Simulation summary

Compound; Space group; Case; Functional; Result
Ba3Ga(BO3)3; R-3; at 300 K; DFT-r2SCAN; "50% thermal conductivity accumulation frequency at 100 nm grain size 52 1/cm; 90% thermal conductivity accumulation frequency at 100 nm grain size 156 1/cm"
MgIn2TiO6; R3; at 300 K; DFT-r2SCAN; "50% thermal conductivity accumulation frequency at 100 nm grain size 81 1/cm; 90% thermal conductivity accumulation frequency at 100 nm grain size 158 1/cm"
MgMnGa₄Se₈; C2, #5; T = 600 K; r2SCAN+rVV10; "50% thermal conductivity accumulation frequency at 100 nm grain size 41 1/cm; 90% thermal conductivity accumulation frequency at 100 nm grain size 88 1/cm"
tetragonal pentatantalum trisilicide; -; T = 600 K; DFT-r2SCAN; "50% thermal conductivity accumulation frequency at 100 nm grain size 79 1/cm; 90% thermal conductivity accumulation frequency at 100 nm grain size 184 1/cm"
KScSeS; R3m; at 300 K; DFT-r2SCAN; "50% thermal conductivity accumulation frequency at 100 nm grain size 87 1/cm; 90% thermal conductivity accumulation frequency at 100 nm grain size 185 1/cm"
RuPS; P2₁/c, #14; T = 600 K; DFT-r2SCAN; "50% thermal conductivity accumulation frequency at 100 nm grain size 139 1/cm; 90% thermal conductivity accumulation frequency at 100 nm grain size 256 1/cm"
ZnGa2Te3S; P1; at 600 K; r2SCAN+rVV10; "50% thermal conductivity accumulation frequency at 100 nm grain size 42 1/cm; 90% thermal conductivity accumulation frequency at 100 nm grain size 74 1/cm"
Sr6N2Te3; I4/mmm; at 300 K; r2SCAN+rVV10; "50% thermal conductivity accumulation frequency at 100 nm grain size 67 1/cm; 90% thermal conductivity accumulation frequency at 100 nm grain size 323 1/cm"
YScSi₂O₇; C2, #5; T = 300 K; DFT-r2SCAN; "50% thermal conductivity accumulation frequency at 100 nm grain size 98 1/cm; 90% thermal conductivity accumulation frequency at 100 nm grain size 322 1/cm"
Al₃O₃N; Pnma, #62; T = 300 K; DFT-r2SCAN; "50% thermal conductivity accumulation frequency at 100 nm grain size 185 1/cm; 90% thermal conductivity accumulation frequency at 100 nm grain size 401 1/cm"
Na2UTeO7; Ama2; at 300 K; DFT-r2SCAN; "50% thermal conductivity accumulation frequency at 100 nm grain size 53 1/cm; 90% thermal conductivity accumulation frequency at 100 nm grain size 445 1/cm"
Ba2BeP2; Ibam; at 300 K; r2SCAN+rVV10; "50% thermal conductivity accumulation frequency at 100 nm grain size 52 1/cm; 90% thermal conductivity accumulation frequency at 100 nm grain size 182 1/cm"
thulium oxysulfide; P3̄m1, #164; T = 300 K; DFT-r2SCAN; "50% thermal conductivity accumulation frequency at 100 nm grain size 93 1/cm; 90% thermal conductivity accumulation frequency at 100 nm grain size 187 1/cm"
Cr₂Te₂BrCl; Pmm2, #25; T = 300 K; r2SCAN+rVV10; "50% thermal conductivity accumulation frequency at 100 nm grain size 64 1/cm; 90% thermal conductivity accumulation frequency at 100 nm grain size 113 1/cm"
Sr₇Ru₄O₁₉; C2/m, #12; T = 300 K; DFT-r2SCAN; "50% thermal conductivity accumulation frequency at 100 nm grain size 58 1/cm; 90% thermal conductivity accumulation frequency at 100 nm grain size 280 1/cm"
GdLu7O12; I212121; at 600 K; DFT-r2SCAN; "50% thermal conductivity accumulation frequency at 100 nm grain size 58 1/cm; 90% thermal conductivity accumulation frequency at 100 nm grain size 140 1/cm"
palladium diphosphide; Pa3̄, #205; T = 600 K; DFT-r2SCAN; "50% thermal conductivity accumulation frequency at 100 nm grain size 108 1/cm; 90% thermal conductivity accumulation frequency at 100 nm grain size 230 1/cm"
SrNi₂Fe(PO₄)₃; Imma, #74; T = 600 K; r2SCAN+U; "50% thermal conductivity accumulation frequency at 100 nm grain size 75 1/cm; 90% thermal conductivity accumulation frequency at 100 nm grain size 330 1/cm"
LaSnSbO₆; P312, #149; T = 600 K; DFT-r2SCAN; "50% thermal conductivity accumulation frequency at 100 nm grain size 77 1/cm; 90% thermal conductivity accumulation frequency at 100 nm grain size 279 1/cm"
BeAs2; P21/c; at 300 K; DFT-r2SCAN; "50% thermal conductivity accumulation frequency at 100 nm grain size 88 1/cm; 90% thermal conductivity accumulation frequency at 100 nm grain size 180 1/cm"
hydrophilite (calcium chloride); -; T = 300 K; r2SCAN+rVV10; "50% thermal conductivity accumulation frequency at 100 nm grain size 79 1/cm; 90% thermal conductivity accumulation frequency at 100 nm grain size 210 1/cm"
Mg₂NbN₃; C2/c, #15; T = 600 K; DFT-r2SCAN; "50% thermal conductivity accumulation frequency at 100 nm grain size 111 1/cm; 90% thermal conductivity accumulation frequency at 100 nm grain size 320 1/cm"
niobium oxyphosphate; Pna2₁, #33; T = 300 K; DFT-r2SCAN; 90% thermal conductivity accumulation frequency at 100 nm grain size 622 1/cm
Ca₂LaTaN₄; Pmn2₁, #31; T = 600 K; DFT-r2SCAN; "50% thermal conductivity accumulation frequency at 100 nm grain size 61 1/cm; 90% thermal conductivity accumulation frequency at 100 nm grain size 200 1/cm"